{"formula": "cubic perovskite yttrium orthoaluminate", "xc": "PBEsol", "unit cell volume [Å³]": 49.76, "number of atoms in the cell": 5}
{"formula": "AgAlSnTe₄", "sg": "I-4, no. 82", "xc": "HSE06+D3", "unit cell volume (Z = 2) [Å³]": 436.7}
{"formula": "Hf₄MoC₃N₂", "sg": "R-3m, no. 166", "xc": "r²SCAN", "unit cell volume (hexagonal axes) [Å³]": 350.7, "number of atoms in the cell": 30}
{"formula": "Cu₂InSe₃", "sg": "Cc, no. 9", "xc": "r²SCANh", "unit cell volume (24 atoms) [Å³]": 549.1}